compound	space group	functional	result
Tm-Mg-Ga compound TmMgGa	No. 189	r²SCAN	orbital-resolved DOS at E<sub>F</sub> for Tm 5d (eV⁻¹ per Tm atom) 0.19; orbital-resolved DOS at E<sub>F</sub> for Ga 4s (eV⁻¹ per Ga atom) 0.001; orbital-resolved DOS at E<sub>F</sub> for Ga 4p (eV⁻¹ per Ga atom) 0.083
Ti-Mn-Ni-Al compound TiMnNiAl	No. 216	r²SCAN	orbital-resolved DOS at E<sub>F</sub> for Ti 3d (eV⁻¹ per Ti atom) 0.046; orbital-resolved DOS at E<sub>F</sub> for Mn 3d (eV⁻¹ per Mn atom) 0.038; orbital-resolved DOS at E<sub>F</sub> for Ni 3d (eV⁻¹ per Ni atom) 0.045; orbital-resolved DOS at E<sub>F</sub> for Al 3p (eV⁻¹ per Al atom) 0.012
Rb<sub>2</sub>CmO<sub>3</sub>	No. 12	r²SCAN	Cm-6d N(E<sub>F</sub>) in states per eV per Cm atom 0.013; Cm-5f N(E<sub>F</sub>) in states per eV per Cm atom 1.08; orbital-resolved DOS at E<sub>F</sub> for O 2p (eV⁻¹ per O atom) 0.55
Hf-Mo compound HfMo<sub>2</sub>	No. 139	r²SCAN	orbital-resolved DOS at E<sub>F</sub> for Hf 5d (eV⁻¹ per Hf atom) 0.54; orbital-resolved DOS at E<sub>F</sub> for Mo 4d (eV⁻¹ per Mo atom) 0.47
Mg-In-Bi compound MgIn<sub>2</sub>Bi<sub>2</sub>	No. 8	r2SCAN+rVV10	orbital-resolved DOS at E<sub>F</sub> for In 5s (eV⁻¹ per In atom) 0.12; orbital-resolved DOS at E<sub>F</sub> for In 5p (eV⁻¹ per In atom) 0.11; orbital-resolved DOS at E<sub>F</sub> for Bi 6s (eV⁻¹ per Bi atom) 0.023; orbital-resolved DOS at E<sub>F</sub> for Bi 6p (eV⁻¹ per Bi atom) 0.28
tantalum molybdenum sulfide Ta<sub>2</sub>MoS<sub>6</sub>	No. 8	r2SCAN+rVV10	orbital-resolved DOS at E<sub>F</sub> for Ta 5d (eV⁻¹ per Ta atom) 0.85; orbital-resolved DOS at E<sub>F</sub> for Mo 4d (eV⁻¹ per Mo atom) 1.07; orbital-resolved DOS at E<sub>F</sub> for S 3p (eV⁻¹ per S atom) 0.14
chromium nitride Cr<sub>3</sub>N<sub>2</sub>	No. 12	r²SCAN	orbital-resolved DOS at E<sub>F</sub> for Cr 3d (eV⁻¹ per Cr atom) 0.58; orbital-resolved DOS at E<sub>F</sub> for N 2p (eV⁻¹ per N atom) 0.074
lanthanum rhodium bismuth arsenide La<sub>2</sub>Rh<sub>4</sub>BiAs<sub>3</sub>	No. 115	r²SCAN	orbital-resolved DOS at E<sub>F</sub> for La 5d (eV⁻¹ per La atom) 0.60; orbital-resolved DOS at E<sub>F</sub> for La 4f (eV⁻¹ per La atom) 0.10; orbital-resolved DOS at E<sub>F</sub> for Rh 4d (eV⁻¹ per Rh atom) 0.72; orbital-resolved DOS at E<sub>F</sub> for Bi 6s (eV⁻¹ per Bi atom) 0.052; orbital-resolved DOS at E<sub>F</sub> for Bi 6p (eV⁻¹ per Bi atom) 0.36; orbital-resolved DOS at E<sub>F</sub> for As 4s (eV⁻¹ per As atom) 0.041
Mn-Cu-Au compound MnCuAu<sub>4</sub>	No. 12	r²SCAN	orbital-resolved DOS at E<sub>F</sub> for Mn 3d (eV⁻¹ per Mn atom) 0.34; orbital-resolved DOS at E<sub>F</sub> for Cu 3d (eV⁻¹ per Cu atom) 0.15; orbital-resolved DOS at E<sub>F</sub> for Au 5d (eV⁻¹ per Au atom) 0.080
Mg-Bi compound Mg<sub>15</sub>Bi	No. 187	r²SCAN	orbital-resolved DOS at E<sub>F</sub> for Bi 6s (eV⁻¹ per Bi atom) 0.010; orbital-resolved DOS at E<sub>F</sub> for Bi 6p (eV⁻¹ per Bi atom) 0.41
potassium lithium protactinium selenide K<sub>4</sub>LiPa<sub>3</sub>Se<sub>8</sub>	No. 166	r2SCAN+rVV10	orbital-resolved DOS at E<sub>F</sub> for Pa 6d (eV⁻¹ per Pa atom) 0.55; orbital-resolved DOS at E<sub>F</sub> for Pa 5f (eV⁻¹ per Pa atom) 1.43; orbital-resolved DOS at E<sub>F</sub> for Se 4p (eV⁻¹ per Se atom) 0.045
Ni-Zn compound Ni<sub>2</sub>Zn	No. 62	r²SCAN	orbital-resolved DOS at E<sub>F</sub> for Ni 3d (eV⁻¹ per Ni atom) 0.65; orbital-resolved DOS at E<sub>F</sub> for Zn 3d (eV⁻¹ per Zn atom) 0.012